First-principles data

AsAuBa₂ (R3m) was studied in r²SCAN+rVV10, where its theoretical Eg^dir equals 0.89 eV and its theoretical energy gap including spin-orbit interaction equals 0.74 eV.